Calculated properties

Within r²SCAN, Au2Ni2La5 (space group Cmce) is found to have a convex hull distance ΔE_hull of 57 meV atom⁻¹, a cohesive energy of 4.45 eV per atom, a N(EF) of 1.00 per eV per atom, a bare linear specific-heat coefficient γb of 21.24 mJ/(mol K²), a density of 8.33 g/cm^3 and a DFT+SOC formation energy of -0.484 eV per atom.
Within r²SCAN, Sn4Ga (space group C2/m) is found to have a convex hull distance ΔE_hull of 227 meV atom⁻¹, a cohesive energy of 2.95 eV per atom, a N(EF) of 0.48 per eV per atom, a bare linear specific-heat coefficient γb of 5.60 mJ/(mol K²), a density of 6.96 g/cm^3 and a DFT+SOC formation energy of 0.231 eV per atom.
YAuGeTe3 (space group Cmcm) was studied in r2SCAN+rVV10, where its convex hull distance ΔE_hull equals 124 meV atom⁻¹, its cohesive energy equals 3.91 eV per atom, its N(EF) equals 0.12 per eV per atom, its bare linear specific-heat coefficient γb equals 1.68 mJ/(mol K²), its density equals 7.17 g/cm^3 and its DFT+SOC formation energy equals -0.614 eV per atom.
Within r2SCAN+rVV10, Ca14.5Al13.3Si12.5O59.6 glass (remark: a learned potential made the glass) is found to have a vibrational entropy at 300 K of 1.97 k_B per atom and a zero-point vibrational energy of 86.0 meV atom⁻¹.
Within r²SCAN, Bi2Pd3Sb (space group Cmcm) is found to have a convex hull distance ΔE_hull of 0.0 meV atom⁻¹, a cohesive energy of 3.58 eV per atom, a N(EF) of 0.44 per eV per atom, a bare linear specific-heat coefficient γb of 6.24 mJ/(mol K²), a density of 10.84 g/cm^3 and a DFT+SOC formation energy of -0.310 eV per atom.
Within r²SCAN, Cu5Ge (space group Cmmm) is found to have a CV,m at 50 K of 43.2 J/(mol K), a CV,m at 100 K of 100.2 J/(mol K), a CV,m at 200 K of 134.4 J/(mol K), a CV,m at 298 K of 142.2 J/(mol K), a CV,m at 600 K of 147.6 J/(mol K) and a CV,m at 1000 K of 148.8 J/(mol K).
FeCo2Ge4 (space group C2/m) was studied in r²SCAN, where its convex hull distance ΔE_hull equals 171 meV atom⁻¹, its cohesive energy equals 4.18 eV per atom, its N(EF) equals 0.05 per eV per atom, its bare linear specific-heat coefficient γb equals 0.84 mJ/(mol K²) and its density equals 7.61 g/cm^3.
Within r²SCAN, Hf6Pt7Al16 (space group Fm-3m) is found to have a vib. entropy (50 K) of 84 J/(mol K), a vib. entropy (100 K) of 270 J/(mol K), a vib. entropy (200 K) of 606 J/(mol K), a vib. entropy (298 K) of 853 J/(mol K), a vib. entropy (600 K) of 1331 J/(mol K) and a vib. entropy (1000 K) of 1694 J/(mol K).
BeGa2O4 (space group R-3) was studied in harmonic phonons in HSE06 (as a correction to r2SCAN's), where its HSE06 vibrational entropy S_vib at 298 K equals 105.7 J/(mol K), its lattice heat capacity at 298 K from HSE06 harmonic phonons equals 116.2 J/(mol K), its HSE06 ratio of the top to the bottom of the first phonon gap (1 if gapless) equals 1.36, its ω_max(Γ) (HSE06, no LO-TO splitting) equals 851 cm⁻¹, its largest imaginary phonon frequency (HSE06, given as negative, 0 if none) equals 0 cm⁻¹ and its lowest HSE06 optical phonon frequency at Γ (negative if imaginary) equals 94 cm⁻¹.
Within r²SCAN, GaRh2YGd (space group Imm2) is found to have a convex hull distance ΔE_hull of 0.0 meV atom⁻¹, a cohesive energy of 5.26 eV per atom, a N(EF) of 0.48 per eV per atom, a bare linear specific-heat coefficient γb of 5.65 mJ/(mol K²) and a density of 8.62 g/cm^3.
Ti2Ge (space group P-62m) was studied in r2SCAN+DMFT at 600 K with a fixed double counting, where its magnetic-ion contribution to the states at the poorer edge of the DMFT gap (0 if there is no gap or a wide band sets it) equals 0.00 % and its electronic heat capacity coefficient by DMFT equals 4.47 mJ/(mol K²).
YZnSn2 (space group P4/nmm) was studied in r²SCAN, where its convex hull distance ΔE_hull equals 32 meV atom⁻¹, its cohesive energy equals 3.51 eV per atom, its N(EF) equals 0.39 per eV per atom, its bare linear specific-heat coefficient γb equals 3.72 mJ/(mol K²), its density equals 7.00 g/cm^3 and its DFT+SOC formation energy equals -0.483 eV per atom.